Simulation summary

At the r2SCAN level, BaRu₂O₆ (#55) shows a mean atomic volume of 12.9 Å3/atom.
At the PBEsol level, MgInAl (Imma) shows a mean atomic volume of 22.1 Å3/atom.